First-principles data

Crystal  Space group  Theory  Result
AlBO3  P21/c  r²SCAN  unit-cell volume (40 atoms) 308.8 Å³; volume per atom 7.720 Å³
FMoO5V  Pm  r2SCAN+rVV10  unit-cell volume 95.76 Å³; number of formula units Z 1
Hg2Zn5O7  I-4m2  r²SCAN  unit-cell volume (Z = 2) 370.1 Å³; volume per atom 13.22 Å³
rhombohedral Bi2Se3  R-3m  r2SCAN+D3(BJ)  unit-cell volume (hexagonal axes) 435.1 Å³; number of atoms in the cell 15
AlGa  R-3m  PBEsol  unit-cell volume (hexagonal axes) 100.5 Å³; number of formula units Z 3
As2GeSn  I-42d  PBEsol  unit-cell volume 383.4 Å³; number of formula units Z 4
Ac3As5Hf  P-62m  r²SCAN  unit-cell volume 479.7 Å³; number of atoms in the cell 18; volume per atom 26.65 Å³
Ca3N3Rh  Cmcm  r²SCAN  unit-cell volume 435.4 Å³; number of formula units Z 4
Cs4In2NaS8Ta  P42/nmc  r2SCAN+rVV10  unit-cell volume (Z = 2) 954.6 Å³; volume per atom 29.83 Å³
PdC10N2H10I2  C2/m  r2SCAN+rVV10  unit-cell volume 635.5 Å³; number of formula units Z 2
NaRhTe2  R-3m  LAK  unit-cell volume (hexagonal axes, Z = 3) 319.1 Å³
Cl6CoRh  R-3  MACE-MPA-0 (machine-learned potential)  unit-cell volume (hexagonal axes) 471.3 Å³; number of atoms in the cell 24